wulfenite (PbMoO₄) (space group I4₁/a), temperature: 300 by PBEsol → c-axis lattice thermal conductivity at 300 K (BTE, PBEsol) 1.27 W/(m K) [experiment: thermal conductivity 1.5 W/(m K) (along c)]